Calculated properties

PET-OMAD-S (machine-learned potential) predicts that triclinic Ag2CdSiSeTe3 (No. 1) (P1 atomic arrangement with 42% mixed pairs) has a cell volume per atom of 29 Å^3/atom.
r2SCAN+rVV10 predicts that a random alloy of ScSb1−xAsx (x = 0.767) (No. 225) has a cell volume per atom of 21 Å^3/atom.